Calculated properties

formula & symmetry & method & result \\
\hline
Rb3RuH7 & Fmm2 & r²SCAN & hole eff. mass (b direction) 24 m_0 \\
AuBr(001)/Ag$_{3}$PO$_{4}$(100) stack & - & r2SCAN+rVV10 with HSE06 band edges & valence band offset of AuBr with respect to Ag$_{3}$PO$_{4}$ 0.07 eV; conduction band offset of AuBr with respect to Ag$_{3}$PO$_{4}$ 0.81 eV \\